DFT results

formula	symmetry	method	refractive index (RI)	optical birefringence	measured
KLi3Se2	C2/m, No. 12	PBEsol, of the electrons alone	2.047	0.039	-
Mg2TaN3	C2/m, No. 12	r²SCAN, of the electrons alone, at long wavelengths	2.703	0.362	-
P2SeS2	C2	r²SCAN, of the electrons alone	2.537	0.786	-
half-Heusler TiIrAs	F-43m, No. 216	r²SCAN, of the electrons alone, at long wavelengths	4.115	0.000	-
Sr2ScTaO6	C2/m, No. 12	r²SCAN, of the electrons alone, at long wavelengths	2.072	0.014	-
delafossite CuScO2	R-3m	r²SCAN, of the electrons alone, at long wavelengths	2.347	0.190	-
MgBe2N2	P-3m1, No. 164	r²SCAN, of the electrons alone, at long wavelengths	2.090	0.060	-
Zn2Ti3O8	R-3m, No. 166	r²SCAN, of the electrons alone, at long wavelengths	2.316	0.466	-
SrCO3	Ama2	r²SCAN, of the electrons alone, at long wavelengths	1.600	0.177	SrCO3 (aragonite type, Pnma): refractive index 1.62 (average over the principal directions); SrCO3 (strontianite, Pnma): size of the birefringence 0.148 (at 589 nm, gamma minus alpha)